BEEF-vdW run on MnNiGa4 in P4/mmm (remark: another spin order may be lower) finished: magnetic moment per formula unit = 2.21 μB
GGA-PBE run on Y₂CrMnO₆ in P-6m2, hexagonal (remark: another spin order may be lower) finished: total moment μ_tot = 7.0 μB per formula unit
r2SCAN+rVV10 run on Th₃HfSb₅ in P6₃/mcm, hexagonal finished: magnetic moment per formula unit = 0.00 μB
r2SCAN+U run on SrLaFeRuO6 in Pc finished: net magnetic moment = 0.00 μB per formula unit
HSE run on SrNiO₂ in Cmcm, orthorhombic finished: magnetic moment = 0.00 μB per formula unit
r²SCAN run on TlPbBiF6 in Imm2 finished: magnetic moment = 0.00 μB per formula unit
r²SCAN run on KAuHg in Imma, orthorhombic finished: magnetic moment per formula unit = 0.00 μB
r²SCAN run on Mn₂Ru₅ in C2/c, monoclinic finished: total moment μ_tot = 0.00 μB per formula unit
r²SCAN run on Nb₂Fe in Cmcm, orthorhombic (remark: the magnetic order is undecided) finished: magnetic moment = 0.00 μB/formula unit
r2SCAN+rVV10 run on Rb₁₂Na₅MoBi₆ in P-62m, hexagonal (remark: the magnetic order is undecided) finished: total moment μ_tot = 4.95 μB per formula unit
rev-vdW-DF2 run on ScAl₂CON in R-3m, rhombohedral finished: total magnetic moment = 0.00 μB/formula unit
BLYP run on ZrVNi₂Si₄ in P4mm, tetragonal (remark: another spin order may be lower) finished: net magnetic moment = 0.60 μB per formula unit
r²SCAN run on NaLi₄Sc₆Cr₃O₆(CO₃)₁₀ in P-1, triclinic finished: magnetic moment = 0.00 μB/formula unit
r²SCAN run on Na₂MnSi₂O₆ in Fdd2, orthorhombic (remark: another spin order may be lower) finished: net magnetic moment = 4.99 μB/formula unit
r²SCAN run on TaReO6 in P1 finished: magnetic moment = 0.00 μB/formula unit
HSE run on BaSr₃Ga₈(SeO₃)₁₆ in P1, triclinic finished: magnetic moment = 0.00 μB/formula unit